{"formula": "monoclinic Mn2Te2Se", "sg": "No. 12", "xc": "HSE06+D3", "conventional cell volume [Å³]": 464.8, "number of atoms in the cell": 20, "volume per atom [Å³]": 23.24}
{"formula": "Si2CGe", "sg": "R3m", "xc": "PET-OMAD-S (machine-learned potential)", "unit cell volume (hexagonal axes) [Å³]": 180.2, "number of formula units Z": 3}
{"formula": "trigonal RbTlTcCl6", "sg": "No. 163", "xc": "r2SCAN+rVV10", "cell volume V (18 atoms) [Å³]": 540.4, "volume per atom [Å³]": 30.02}
{"formula": "orthorhombic ordered HfZr0.5Ti0.5N", "sg": "No. 38", "xc": "PET-MAD-S 1.6 (machine-learned potential)", "conventional cell volume [Å³]": 177.0, "number of atoms in the cell": 12}
{"formula": "Ni", "xc": "PBE", "volume of the unit cell (4 atoms) [Å³]": 43.51}
{"formula": "tetragonal Mn2AlSn3Si3", "sg": "No. 139", "xc": "r2SCAN", "volume of the conventional unit cell [Å³]": 630.0, "number of atoms in the cell": 36}
{"formula": "monoclinic BiPtTe", "sg": "No. 11", "xc": "r2SCAN+D4", "cell volume V (6 atoms) [Å³]": 156.5}
{"formula": "orthorhombic Cs2WO3(TeO3)", "sg": "No. 62", "xc": "HSE06", "cell volume V (Z = 4) [Å³]": 826.8, "volume per atom [Å³]": 20.67}
{"formula": "monoclinic ordered In0.125Al0.875As0.875Sb0.125", "sg": "No. 8", "xc": "PET-OMat-S (machine-learned potential)", "volume of the conventional unit cell [Å³]": 798.9, "number of atoms in the cell": 32, "volume per atom [Å³]": 24.96}
{"formula": "Mn2Ge2STe3", "sg": "R3m", "xc": "r2SCAN+rVV10", "remark": "not the ground state", "unit cell volume (hexagonal axes, 24 atoms) [Å³]": 569.5}
{"formula": "monoclinic TiS2", "sg": "No. 12", "xc": "PET-OMAD-S (machine-learned potential)", "unit cell volume (18 atoms) [Å³]": 327.9}
{"formula": "MnTiAsP", "sg": "P3m1", "xc": "PBE", "unit cell volume [Å³]": 62.25, "number of formula units Z": 1}
{"formula": "TlAlMo2O8", "sg": "P-3m1", "xc": "PBEsol", "conventional cell volume [Å³]": 196.4, "number of formula units Z": 1}
{"formula": "orthorhombic HfMnAs", "sg": "No. 62", "xc": "r2SCAN", "volume of the conventional unit cell (12 atoms) [Å³]": 191.2, "volume per atom [Å³]": 15.93}
{"formula": "tetragonal WZnAl2", "sg": "No. 139", "xc": "LDA", "unit cell volume (8 atoms) [Å³]": 113.8, "volume per atom [Å³]": 14.22}
{"formula": "C40 VSi2", "xc": "PET-OMAD-S (machine-learned potential)", "unit-cell volume (9 atoms) [Å³]": 112.0, "volume per atom [Å³]": 12.45}